First-principles data

When Co(10-10)/monolayer ZrSe2 is calculated with r²SCAN+rVV10, the unrelaxed work of separation is 1.393 J/m², the spacing is 1.881 Å, the work function of the contact is 4.795 eV and the change of vacuum level on adding the sheet is 0.164 eV.

When monolayer MoS2 on Cr(100) is calculated with r²SCAN+rVV10 (remark: the sheet didn't stay whole), the unrelaxed work of separation is 3.22 J/m², the spacing is 1.59 Å, the work function of the contact is 4.17 eV and the change of vacuum level on adding the sheet is 0.835 eV.

We ran r²SCAN+rVV10 on monolayer MoSe2 on NiSi2(111) and found that its unrelaxed work of separation is 0.379 J/m², its spacing is 3.10 Å, its work function of the contact is 4.66 eV and its change of vacuum level on adding the sheet is -0.133 eV.

When IrO2(110)/monolayer MoSe2 is calculated with r²SCAN+rVV10, the unrelaxed work of separation is 0.513 J/m², the spacing is 2.246 Å, the work function of the contact is 6.140 eV and the change of vacuum level on adding the sheet is -0.852 eV.

We ran r²SCAN+rVV10 on monolayer SnSe on NiAl(110) and found that its unrelaxed work of separation is 1.09 J/m², its spacing is 2.52 Å, its work function of the contact is 4.89 eV and its change of vacuum level on adding the sheet is -0.543 eV.

When RuO2(110)/monolayer SnS2 is calculated with r²SCAN+rVV10, the unrelaxed work of separation is 0.335 J/m², the spacing is 2.40 Å, the work function of the contact is 5.51 eV and the change of vacuum level on adding the sheet is 0.0691 eV.

When Ti(10-11)/monolayer SnS is calculated with r²SCAN+rVV10 (remark: the sheet didn't stay whole), the unrelaxed work of separation is 5.126 J/m², the work function of the contact is 4.150 eV and the change of vacuum level on adding the sheet is 0.218 eV.

We ran r²SCAN+rVV10 on WSi2(110)/monolayer WSe2 and found that its unrelaxed work of separation is 0.652 J/m², its spacing is 2.92 Å, its work function of the contact is 4.32 eV and its change of vacuum level on adding the sheet is -0.194 eV.

We ran r²SCAN+rVV10 on Ti(11-20)/monolayer PbI2 (remark: the sheet didn't stay whole) and found that its unrelaxed work of separation is 2.688 J/m², its spacing is 2.055 Å, its work function of the contact is 3.350 eV and its change of vacuum level on adding the sheet is 1.689 eV.

We ran r²SCAN+rVV10 on Mg(10-10)/monolayer MoS2 and found that its unrelaxed work of separation is 0.649 J/m², its spacing is 2.36 Å and its work function of the contact is 3.77 eV.

When HfTe2/monolayer HfSe2 is calculated with r²SCAN+rVV10, the unrelaxed work of separation is 0.242 J/m², the spacing is 3.544 Å, the work function of the contact is 4.829 eV and the change of vacuum level on adding the sheet is 0.190 eV.

When Ru(11-20)/monolayer GaSe is calculated with r²SCAN+rVV10 (remark: the sheet didn't stay whole), the unrelaxed work of separation is 1.599 J/m², the spacing is 2.164 Å, the work function of the contact is 4.462 eV and the change of vacuum level on adding the sheet is -0.145 eV.

When ZrC(100)/monolayer BiOCl is calculated with r²SCAN+rVV10, the unrelaxed work of separation is 0.394 J/m², the spacing is 3.012 Å, the work function of the contact is 4.162 eV and the change of vacuum level on adding the sheet is 0.187 eV.

We ran r²SCAN+rVV10 on monolayer MoS2 on Ni(100) and found that its unrelaxed work of separation is 1.91 J/m², its spacing is 1.95 Å, its work function of the contact is 5.06 eV and its change of vacuum level on adding the sheet is -0.112 eV.

We ran r²SCAN+rVV10 on Re(0001)/monolayer GaSe and found that its unrelaxed work of separation is 1.05 J/m², its spacing is 2.50 Å and its work function of the contact is 5.04 eV.

We ran r²SCAN+rVV10 on CoSi2(111)/monolayer PtTe2 and found that its unrelaxed work of separation is 0.887 J/m², its spacing is 2.393 Å, its work function of the contact is 5.284 eV and its change of vacuum level on adding the sheet is -0.663 eV.

When AuAl2(111)/monolayer Bi2Se3 is calculated with r²SCAN+rVV10, the unrelaxed work of separation is 0.887 J/m², the spacing is 2.507 Å and the work function of the contact is 4.334 eV.

When Cu3Au(111)/monolayer WSe2 is calculated with r²SCAN+rVV10, the unrelaxed work of separation is 0.592 J/m², the spacing is 2.845 Å, the work function of the contact is 5.206 eV and the change of vacuum level on adding the sheet is -0.980 eV.

When Co(10-10)/monolayer MoTe2 is calculated with r²SCAN+rVV10, the unrelaxed work of separation is 1.18 J/m², the spacing is 2.33 Å, the work function of the contact is 4.84 eV and the change of vacuum level on adding the sheet is -0.600 eV.

When monolayer WS2 on Y(0001) is calculated with r²SCAN+rVV10, the unrelaxed work of separation is 1.59 J/m², the spacing is 2.36 Å, the work function of the contact is 3.34 eV and the change of vacuum level on adding the sheet is 1.03 eV.

We ran r²SCAN+rVV10 on NiSi2(111)/monolayer MoSi2N4 and found that its unrelaxed work of separation is 0.318 J/m², its spacing is 3.348 Å, its work function of the contact is 4.660 eV and its change of vacuum level on adding the sheet is -0.307 eV.

We ran r²SCAN+rVV10 on VSe2/monolayer Bi2Se3 and found that its unrelaxed work of separation is 0.270 J/m², its spacing is 3.322 Å and its work function of the contact is 5.228 eV.

We ran r²SCAN+rVV10 on Ru(10-10)/monolayer ZrSe2 (remark: the sheet didn't stay whole) and found that its unrelaxed work of separation is 1.816 J/m², its spacing is 1.887 Å, its work function of the contact is 4.878 eV and its change of vacuum level on adding the sheet is 0.169 eV.